compound	symmetry	case	method	remark	result
WPdSi	Pnma	-	MACE-MPA-0 (machine-learned potential)	doubtful: it relaxed to a cell whose proportions differ from the given one's by over 8%	softest optical mode frequency at q = 0 (negative if unstable) 66.12 cm-1
CsSbF$_6$	R$\bar{3}$	Va$_{F}$ center	DD-RSH-CAM	-	(+/0) donor level above the valence band 7.97 eV; (+/0) donor level below the conduction band 4.45 eV; (0/−) acceptor level above the valence band 9.34 eV; (0/−) acceptor level below the conduction band 3.08 eV
Si2(CN2)N2	Aea2	-	diffusion Monte Carlo on cohesion (with LDA's fixed nodes)	-	DMC cohesive energy 5.95 eV atom⁻¹
barium calcium silicide (BaCaSi)	P$\bar{6}$2m	-	r2SCAN	-	Ba 5p electron count per atom (filled states) 6.0; normalized first moment of the occupied Ba 5p projected density of states about E$_F$ -13.99 eV; Si 3p electron count per atom (filled states) 4.4; normalized first moment of the occupied Si 3p projected density of states about E$_F$ -1.29 eV
potassium cadmium tin telluride (K$_2$Cd$_2$SnTe$_4$)	C2/m	-	r2SCAN+rVV10	-	energy above the convex hull 18 meV atom⁻¹; atomization energy per atom 2.73 eV atom⁻¹; density 5.03 g/cm^3; energy of formation including the spin-orbit interaction -0.725 eV atom⁻¹
BaPd$_2$Au intermetallic	R$\bar{3}$m	-	r2SCAN	-	average volume per atom 21.3 Å3/atom
zinc oxide (ZnO)	-	Al$_{Zn}$-Li$_{Zn}$ pair	r2SCAN	-	lowest energy found at a separation of 4.56 Å relative to the nearest-neighbor pair (charge state 0) 0.17 eV
beryllium gold tin sulfide (BeAu$_2$SnS$_4$)	I$\bar{4}$	-	PET-OMat-S (machine-learned potential)	-	softest optical mode frequency at q = 0 (negative if unstable) -36.76 cm-1
La$_3$AgAu intermetallic	Cmcm	-	r2SCAN	-	density of states within about 0.4 eV of the Fermi energy 1.042 states/eV per atom; Voigt–Reuss–Hill shear modulus 18.00 GPa; Young's modulus (Voigt–Reuss–Hill average) 46.72 GPa; mixing enthalpy with respect to I4/mmm La$_3$Au$_2$ and I4/mmm La$_3$Ag$_2$ -1.081 meV atom⁻¹; ν (Hill average) 0.298; speed of sound (longitudinal, polycrystalline) 2.758 km s⁻¹
barium strontium cobalt oxide (BaSr$_2$CoO$_5$)	I4/mcm	-	r2SCAN+U	-	elastic stiffness C11 145 GPa; elastic stiffness C12 44.5 GPa; elastic stiffness C13 62.3 GPa; elastic stiffness C33 159 GPa; elastic stiffness C44 59.3 GPa; elastic stiffness C66 45.6 GPa
Ca5Si2N6	C2/m	Al on Si's site, site 4i at 0.33 0 0.43	r2SCAN with HSE06 band edges	further charges may be stable	(0/−) acceptor level above the valence band 0.55 eV; (0/−) acceptor level below the conduction band 3.17 eV
ordered Ti$_{1.5}$Zr$_{0.5}$BiP	P$\bar{6}$m2	at p = 2.5 GPa	r2SCAN	-	unit cell dimension a 3.698 Å; unit-cell edge length c 25.91 Å; density 7.735 g/cm^3; avg. NN distance r$_{NN}$ 2.579 Å; shortest center-to-vertex distance in the Bi coordination polyhedron 2.888 Å; largest Bi–ligand distance in the first coordination shell 2.998 Å
Hf3IrAl3Si2	P-62m	-	r2SCAN	-	wavelength of the reflectance dip 460 nm; reflectivity at the bottom of the spectral dip 46 %
MoCu$_3$Zn$_2$ intermetallic	P4/mmm	-	HSE06	doubtful: it includes the strain energy of another functional's geometry	heat of formation 0.05 eV atom⁻¹
Ca2PtO4	Cmmm	-	r2SCAN	-	high-frequency edge of the phonon DOS 608 cm-1; highest Γ-point LO phonon wavenumber 608 cm-1; DOS-weighted average phonon frequency ω$_{av}$ 346 cm-1; Debye temperature from the mean phonon frequency 663 K; largest frequency gap in the phonon band structure 0 cm-1; vibrational zero-point energy 64.3 meV atom⁻¹
SrCaSn	Pnma	at 300 K	r2SCAN	-	phonon thermal conductivity along the a axis 1.9 W/mK; phonon thermal conductivity along b 2.2 W/mK; lattice thermal conductivity along the c axis 2.0 W/mK